Calculated properties

| formula | space group | functional | decomposition energy for release of solid S [eV per S atom] | relative mass loss Δm/m_0 for the first S removal step [%] |
|---|---|---|---|---|
| ordered AgTe0.5S1.5 | Cc, no. 9 | r2SCAN+rVV10 | 0.09 | 21.9 |